Computed values

| Crystal | Symmetry | Case | Method | Remark | Result |
|---|---|---|---|---|---|
| Sr2MgAu3Al4 | C222 | Pb substitutional on Al (site 1 of 3), site fraction 1/12 | r2SCAN+SOC | - | mean density of states in a window of roughly ±0.4 eV centred on EF 0.443 states/eV per atom |
| Au3AlSbBi | P21/m | - | DFT-PBEsol | - | mean density of states in a window of roughly ±0.4 eV centred on EF 0.376 states/eV per atom |
| Sc3Pt3CuGe2 | P31m | Y substitutional on Sc, site fraction 1/9 | DFT-PBEsol | - | mean density of states in a window of roughly ±0.4 eV centred on EF 0.522 states/eV per atom |
| Mg3Au2Zn | P4/mmm | - | HSE12s | doubtful | mean density of states in a window of roughly ±0.4 eV centred on EF 0.234 states/eV per atom |
| CoGa2 | P4/mmm | - | DFT-PBEsol | - | mean density of states in a window of roughly ±0.4 eV centred on EF 0.525 states/eV per atom; G_Hill 72.60 GPa; Young's modulus E in the Hill approximation 184.7 GPa; ω_max(Γ) of the simulation cell 337.2 cm⁻¹; polarization-averaged intraband plasma energy 5.880 eV; Drude ħω_p (ab-plane component) 6.401 eV |
| Hf2GaC | R3m | Sn substitutional on Ga, site fraction 1/7 | DFT-PBEsol | - | mean density of states in a window of roughly ±0.4 eV centred on EF 0.331 states/eV per atom |
| Ga2In2B2AsSb5 | Pmm2 | at 1.5 gigapascals | DFT (LDA) | - | mean density of states in a window of roughly ±0.4 eV centred on EF 0.054 states/eV per atom |
| TaMoRh8 | Cmmm | - | rMS-RPBEl | - | mean density of states in a window of roughly ±0.4 eV centred on EF 1.067 states/eV per atom |